First-principles data

Crystal  Space group  System  Theory  Result
Sc2InN  C2/m  -  r2SCAN+D3(BJ)  density of electronic states g(E) within roughly 0.4 eV on either side of the Fermi level 0.468 states/eV per atom
MgNi2Te3  P6322  under biaxial strain of +1.6% in the (0001) plane  HISS  density of electronic states g(E) within roughly 0.4 eV on either side of the Fermi level 0.387 states/eV per atom; strain energy per atom 3.786 meV atom⁻¹; avg. in-plane stress (+ = tension) 1.901 GPa
BaCuAs  Cmcm  -  LDA  density of electronic states g(E) within roughly 0.4 eV on either side of the Fermi level 0.071 states/eV per atom
A15 Mo3Si  Pm-3n  In substituting for Si, 12.5% In  HSE06  density of electronic states g(E) within roughly 0.4 eV on either side of the Fermi level 0.389 states/eV per atom
PbSi5C4Ge2  P3m1  -  HSEsol  density of electronic states g(E) within roughly 0.4 eV on either side of the Fermi level 0.106 states/eV per atom
MgHfZn2  Fm-3m  Ga_Zn defect, sublattice concentration 1/16  HSE06  density of electronic states g(E) within roughly 0.4 eV on either side of the Fermi level 0.308 states/eV per atom
MgCd5Hg2Te8  Pm  neutral V_Te defect (site 5 of 8), 32-atom host supercell  HSE06  density of electronic states g(E) within roughly 0.4 eV on either side of the Fermi level 0.091 states/eV per atom
Au2SnBi  P3m1  -  MGGAC  density of electronic states g(E) within roughly 0.4 eV on either side of the Fermi level 0.389 states/eV per atom
ZrIrRhIn  I-4m2  neutral Ir vacancy, 32-atom cell  r2SCAN+D3(BJ)-ATM+SOC  density of electronic states g(E) within roughly 0.4 eV on either side of the Fermi level 0.343 states/eV per atom
lithium borocarbide (LiBC)  P-6m2  -  HSEsol  density of electronic states g(E) within roughly 0.4 eV on either side of the Fermi level 0.029 states/eV per atom; isotropic shear modulus μ (Hill approximation) 126.6 GPa; VRH Young's modulus 301.4 GPa; C11 687.6 GPa; C12 104.7 GPa; C13 -14.25 GPa
PtPdV6Si4  Pm  -3% uniaxial strain along [010]  PBEsol  density of electronic states g(E) within roughly 0.4 eV on either side of the Fermi level 0.789 states/eV per atom; strain energy per atom 5.104 meV atom⁻¹; applied uniaxial stress (σ > 0 for tension) -3.529 GPa
FePd2Ni7  P2/m  In substituting for Pd, 1 in 6  PBEsol  density of electronic states g(E) within roughly 0.4 eV on either side of the Fermi level 1.217 states/eV per atom; electron spin polarization in an energy window around EF -54.94 %; total magnetic moment per cell 21.95 μ_B; maximum local spin moment 2.787 μ_B